We ran PET-OMat-S (machine-learned potential) on ZnIn2SnAs4 (space group No. 121) and found that its minimum optical phonon frequency ω_min at the Γ point (imaginary modes negative) is 54.14 cm^-1.
When AgZr2Al (space group No. 123) (cell parameters taken from MgZr2Al) is calculated with r2SCAN, the avg. NN distance r_NN is 3.015 Å and the ⟨d_NN⟩ (Ag site, 12-fold coordination) is 3.143 Å.